First-principles data

r²SCAN with HSE06's shift gives amorphous arsenic-antimony-tellurium-sulfur (10 at.% As, 60 at.% Sb, 9 at.% Te and 21 at.% S) (remark: a learned potential made the glass; this method failed a lab check: Tauc gap, between like materials) a calculated Tauc optical gap of 0.319 eV.
r²SCAN with HSE06's shift gives amorphous germanium-tellurium-selenium (22 at.% Ge, 70 at.% Te and 8 at.% Se) (remark: a learned potential made the glass; this method failed a lab check: Tauc gap, between like materials) a calculated Tauc optical gap of 0.676 eV.
r²SCAN with HSE06's shift predicts that amorphous Ge50Ga16S34 (remark: a learned potential made the glass; this method failed a lab check: Tauc gap, between like materials) has a calculated Tauc optical gap of 0.746 eV.
r²SCAN with HSE06's shift predicts that a-Ta3.3Te29.5O67.2 (remark: a learned potential made the glass) has a calculated Tauc optical gap of 3.669 eV and an index of refraction (n) for 633 nm light of 2.221.
r²SCAN with HSE06's shift predicts that a-Si24.1B12.7Ca5.5O27.7N30 (remark: a learned potential made the glass) has a calculated Tauc optical gap of 4.87 eV and an index of refraction (n) for 633 nm light of 1.773.
r²SCAN with HSE06's shift predicts that amorphous Ta77Y23 oxide (remark: a learned potential made the glass) has a calculated Tauc optical gap of 4.765 eV and an index of refraction (n) for 633 nm light of 2.091.
r²SCAN with HSE06's shift gives a-Al21.4Hf13.7Ti1.8O63.1 (remark: a learned potential made the glass) a calculated Tauc optical gap of 4.389 eV and an index of refraction (n) for 633 nm light of 1.886.
r²SCAN with HSE06's shift gives amorphous Ge46Se27Te27 (remark: a learned potential made the glass; this method failed a lab check: Tauc gap, between like materials) a calculated Tauc optical gap of 0.564 eV.